Crystal & Symmetry & Theory & Resistivity's change with a tenth of the assumed scattering rate [%] & Paramagnet's power factor at 600 K by DMFT [μW/(cm K²)] & Paramagnet's electronic thermal conductivity at 600 K by DMFT [W/(m K)] \\
\hline
Fe$_7$Ti & #229 & r²SCAN+DMFT at 600 K with a fixed double counting & 10 & 0.2 & 17.4 \\